| crystal | space group | method | largest spin moment within a sphere [μB] |
|---|---|---|---|
| WMn8Ru3 | P3m1 | r²SCAN | 2.87 |